First-principles data

- tetragonal AlAg2SbTe4 in I-4: r²SCAN+rVV10 absolute value of eQV_zz/h at the antimony nucleus 19.9 MHz, highest nuclear quadrupole resonance frequency of antimony 5.96 MHz, main component Vzz of the EFG tensor at Te -20.3 ×10²¹ V/m², EFG asymmetry parameter η at the Te site 0.88
- hexagonal TaTiCAs in P6_3mc: r²SCAN absolute value of eQV_zz/h at the arsenic nucleus 33.2 MHz, highest nuclear quadrupole resonance frequency of arsenic 16.6 MHz
- Cu2Au6Ga in P42/mnm: r²SCAN absolute value of eQV_zz/h at the gallium nucleus 11.4 MHz, highest nuclear quadrupole resonance frequency of gallium 5.73 MHz
- trigonal KCsPH in P3m1: r²SCAN+rVV10 absolute value of eQV_zz/h at the potassium nucleus 6.57 MHz, highest nuclear quadrupole resonance frequency of potassium 3.29 MHz, main component Vzz of the EFG tensor at P 9.28 ×10²¹ V/m², EFG asymmetry parameter η at the P site 0.00, main component Vzz of the EFG tensor at H 1.70 ×10²¹ V/m², EFG asymmetry parameter η at the H site 0.00
- trigonal MnCaTe2 in P-3m1: r²SCAN+rVV10 absolute value of eQV_zz/h at the manganese nucleus 2.47 MHz, highest nuclear quadrupole resonance frequency of manganese 0.739 MHz, main component Vzz of the EFG tensor at Te -0.49 ×10²¹ V/m², EFG asymmetry parameter η at the Te site 0.92
- orthorhombic AgCuPd in Cmcm: r²SCAN absolute value of eQV_zz/h at the copper nucleus 8.16 MHz, highest nuclear quadrupole resonance frequency of copper 4.09 MHz, main component Vzz of the EFG tensor at Ag 0.93 ×10²¹ V/m², EFG asymmetry parameter η at the Ag site 0.39
- hexagonal In2CrHf6 in P-62m: r²SCAN absolute value of eQV_zz/h at the indium nucleus 318 MHz, highest nuclear quadrupole resonance frequency of indium 53.0 MHz
- Sc2Pd6Ga in R-3m: r²SCAN absolute value of eQV_zz/h at the palladium nucleus 149 MHz, highest nuclear quadrupole resonance frequency of palladium 44.0 MHz, main component Vzz of the EFG tensor at Ga -8.30 ×10²¹ V/m², EFG asymmetry parameter η at the Ga site 0.00, absolute value of eQV_zz/h at the gallium nucleus 34.3 MHz, highest nuclear quadrupole resonance frequency of gallium 17.2 MHz